Calculated properties

As2 O8 Te1 in P2₁/c, monoclinic
functional: r2SCAN+rVV10
calculated density: 5.39 g/cm³
energy relative to competing phases: 29 meV/atom
atomisation energy per atom: 4.00 eV/atom

amorphous Ti37Ta33Nb30 oxide
functional: r2SCAN+rVV10
remark: a learned potential made the glass
mass density (ρ): 5.376 g/cm³
E: 94.5 GPa
mean cation coordination number: 5.53
mean bond length: 1.947 angstrom
E_form: -3.06 eV/atom

H1 Tl1 V1 in P4/nmm, tetragonal
functional: DFT-r2SCAN
calculated density: 9.23 g/cm³
energy relative to competing phases: 60 meV/atom
atomisation energy per atom: 3.16 eV/atom
Fermi-level density of states: 0.27 per eV per atom

LiCu2Se2 in P-421m
functional: DFT-r2SCAN
calculated density: 5.44 g/cm³
energy relative to competing phases: 11 meV/atom
atomisation energy per atom: 3.44 eV/atom
Fermi-level density of states: 0.55 per eV per atom

KMoOsO6 in P312
functional: DFT-r2SCAN
calculated density: 5.031 g/cm³
lattice parameter a: 5.241 angstrom

Fe6 Ga6 Tb1 in Immm, orthorhombic
functional: DFT-r2SCAN
calculated density: 8.19 g/cm³
energy relative to competing phases: -6 meV/atom
Fermi-level density of states: 0.41 per eV per atom

amorphous Nb31Hf30La26Y13 oxide
functional: r2SCAN+rVV10
remark: a learned potential made the glass
mass density (ρ): 6.574 g/cm³
E: 98.951 GPa
mean cation coordination number: 6.546
mean bond length: 2.223 angstrom
E_form: -3.503 eV/atom

Pt1 S3 Se1 W1 in P3m1, trigonal
functional: r2SCAN+rVV10
calculated density: 7.900 g/cm³
mean nearest-neighbour (NN) spacing: 2.422 angstrom
lattice parameter a: 3.435 angstrom
lattice constant c: 11.40 angstrom
average distance from the W site to its 6 nearest neighbors: 2.499 angstrom

Al7 Ba2 Bi1 Zr2 in P3̄m1, trigonal
functional: DFT-PBEsol
calculated density: 4.64 g/cm³
energy relative to competing phases: 160 meV/atom
Fermi-level density of states: 0.37 per eV per atom

chalcopyrite AgAlTe₂
functional: r2SCAN+rVV10
calculated density: 5.36 g/cm³
energy relative to competing phases: -32 meV/atom
atomisation energy per atom: 3.38 eV/atom

Cu16 Fe7 Se32 Sn8 Zn1 in I4̄2m, tetragonal
functional: DFT-r2SCAN
calculated density: 5.58 g/cm³
energy relative to competing phases: 25 meV/atom
atomisation energy per atom: 3.55 eV/atom
Fermi-level density of states: 0.00 per eV per atom

Ti4N3 in R-3m
functional: DFT-r2SCAN
calculated density: 5.19 g/cm³
energy relative to competing phases: 21 meV/atom
atomisation energy per atom: 6.48 eV/atom
Fermi-level density of states: 0.50 per eV per atom